First-principles data

With PET-MAD, on structures that it relaxed and DFT didn't, we obtain for the (110) facet of Sr7CuBi2 in Cmc2_1, orthorhombic (remark: on (110), with the saddle 1.15 eV below the gas) a dissociative adsorption barrier of gas-phase N2 (MLIP, on MLIP-relaxed structures) of 0.00 eV.